r²SCAN+U predicts that K3FeV2O8 (P-3m1) has a conduction-band effective mass of 2.30 mₑ.
BEEF-vdW predicts that a (101) slab of Ir2AuSi2 (I4/mmm) (3.5 Å film) (remark: doubtful) has an average DOS within approximately ±0.2 eV of the Fermi level of 0.316 states/eV per atom.